First-principles data

- zincblende CdS (space group F-43m): LDA cell volume V (Z = 4) 192.4 Å³, volume per atom 24.06 Å³
- Re7B3 (space group P63mc): PBEsol cell volume V (Z = 2) 236.2 Å³
- RbPO2NH (space group R-3): r2SCAN cell volume V (hexagonal axes, 108 atoms) 1544 Å³
- YScInN3 (space group I4mm): PET-OMAD-S (machine-learned potential) cell volume V (Z = 2) 152.8 Å³, volume per atom 12.74 Å³
- LiAuF2 (space group R-3m): SevenNet-l3i5+D3(BJ) (machine-learned potential) cell volume V (hexagonal axes) 145.0 Å³, number of formula units Z 3
- Hf2GaC (space group P63/mmc): r²SCAN+rVV10 cell volume V 128.6 Å³, number of formula units Z 2, volume per atom 16.07 Å³
- CoF3 (space group C2/c): r²SCAN+U cell volume V 675.8 Å³, number of formula units Z 12, volume per atom 14.08 Å³
- AlN: PBEsol cell volume V (4 atoms) 41.84 Å³
- Sc2CoBe3 (space group R-3m): r2SCAN cell volume V (hexagonal axes, 18 atoms) 232.6 Å³
- Sr2Au2AsPO8 (space group Amm2): PBEsol+D3(BJ) cell volume V 399.4 Å³, number of atoms in the cell 28, volume per atom 14.26 Å³
- CsMoO3F (space group I-42m): r²SCAN+rVV10 cell volume V 793.9 Å³, number of atoms in the cell 48
- Mg2Zn2SiGeO8 (space group Cm): PBEsol cell volume V 320.5 Å³, number of formula units Z 2